Calculated properties

r²SCAN + spin-orbit coupling run on BiRhO3 (Pnma) (remark: The undoped crystal's own electrons and holes change the coefficient by 10 μV/K or more up to 10¹⁹ per cm³ at 600 K and up to 10²⁰ at 900 K, and the second set's often at heavier doping and lower temperature too. Those values, of which some even have their sign reversed, hang on the gap, and on giving electrons and holes the same relaxation time. r2SCAN usually makes a gap too narrow. HSE06 gives these bands a gap of 1.65 eV) finished: undoped Seebeck coefficient (300 K) = 66 μV/K, undoped Seebeck coefficient (600 K) = -26 μV/K, undoped Seebeck coefficient (900 K) = -68 μV/K
r²SCAN run on Ba6Tc2N6O (R-3) (remark: without LO-TO splitting) finished: highest zone-center phonon = 826 cm⁻¹
PBEsol+DMFT run on WMnGa2O8 (Cmmm, orthorhombic) finished: largest lasting moment of a d shell in the paramagnet = 2.963 μB, largest instantaneous moment of a d shell = 3.162 μB
optPBE-vdW run on TeICl (P1, triclinic) finished: volume = 37.0 Å³ per atom
HSE run on manganese bismuth selenide (C2/m, monoclinic), (31-2) surface, top layer Se, then Bi, from the bulk band edges finished: surface electron affinity = 3.67 eV
r²SCAN run on TiMnS3 (R-3, rhombohedral) finished: bulk over shear modulus = 1.95, longitudinal sound speed = 6.08 km/s, transverse sound speed = 3.36 km/s, mean sound speed = 3.74 km/s, Debye temperature = 421 K, minimum lattice thermal conductivity = 1.0 W/(m K)
r²SCAN run on Al4Ga3InSr2 (P-4m2, tetragonal) finished: field gradient Vzz (Sr) = 1.92 ×10²¹ V/m², field gradient's asymmetry (Sr) = 0.11, quadrupole coupling size (Sr) = 14.1 MHz, highest NQR line (Sr) = 2.35 MHz, field gradient Vzz (In) = -11.1 ×10²¹ V/m², field gradient's asymmetry (In) = 0.00
r²SCAN+U run on VZn2O4 (P4122, tetragonal) (remark: has imaginary modes) finished: most imaginary phonon frequency = -246 cm-1, highest phonon frequency = 708 cm-1
HSE run on Cu3Ca2SrBaTlO9 (Pm, monoclinic) finished: sizes of the largest moments within atomic spheres (Cu) = 0.57 μB
r²SCAN+U+rVV10 run on Fe2PdBr6Cl2 (P-3) finished: other spins edge below the valence band top = 0.48 eV, other spins edge above the conduction band bottom = 0.40 eV
HSE run on YBS3 (C2/m, monoclinic), +1.5% biaxial strain in the (001) plane finished: lowest optical phonon at the zone centre (negative if imaginary) = 103.2 cm⁻¹
r²SCAN run on GaBa3O4F (I4/mcm, tetragonal) finished: formation energy = -2.96 eV per atom